{"compound": "Fe3AlNi2", "space_group": "#156", "method": "r²SCAN+rVV10", "cell volume per atom [Å^3/atom]": 11.8}